Simulation summary

ordered MgTe0.2Se0.8 in P3m1, T = 300 K by r2SCAN+rVV10 -> median heat-carrier speed in the least thermally conductive direction 2.0 km s⁻¹, median τ_ph (heat carriers, lowest-κ direction) 77 ps
RbLiZn2O3 in P42/mnm, T = 300 K by r2SCAN -> median heat-carrier speed in the least thermally conductive direction 1.8 km s⁻¹, median τ_ph (heat carriers, lowest-κ direction) 21 ps
InAlCrF6 in C2, at 300 K by r2SCAN+U -> median heat-carrier speed in the least thermally conductive direction 1.2 km s⁻¹, median τ_ph (heat carriers, lowest-κ direction) 2.4 ps
Na2BO2(OH) in Pnma, at 300 K by r2SCAN -> median velocity of phonons carrying heat along the best-conducting direction 2.3 km s⁻¹